Computed values

- PdPbSe2O6 in C2/c, fixed BaPdSe2O6 cell: r2SCAN meta-GGA computed direct gap E_g,dir 1.985 eV
- VKSe2 in R-3m: r2SCAN meta-GGA electron effective mass m* 3.00 m_0
- 1L-PdSe2 in contact with RhTe2: r2SCAN+rVV10 W_ad (unrelaxed) 0.330 J/m^2, equilibrium interlayer distance d_eq 3.087 Å, work function Φ of the contact 5.184 eV
- ZrCuTlS3 in Cmcm, at T = 300 K: r2SCAN meta-GGA lattice heat conductivity 1.7 W m-1 K-1, lattice contribution to thermal conductivity in the isotopically pure limit 1.7 W m-1 K-1, lattice thermal conductivity of a polycrystal with 100 nm grains 1.5 W m-1 K-1, thermal diffusivity of the lattice 0.94 mm²/s, heat capacity at constant volume (C_v) 1.77 MJ/(m³ K), anharmonic linewidth/frequency (heat-capacity-weighted, %) 5.2
- TiMo2Fe2Ru4Zn2Sb in I4/mmm, (001) surface: r2SCAN meta-GGA surface energy σ 2.17 J/m^2
- AlPd2Y in P6_3/mmc: DFT-LDA DOS within ~0.2 eV of E_F 0.566 states/eV per atom
- MgTi(BO3)2 in R-3: r2SCAN+U volume 9.1 Å³ per atom
- Ag8SiGe3S12 in P1: HSE06 hybrid DFT computed direct gap E_g,dir 2.381 eV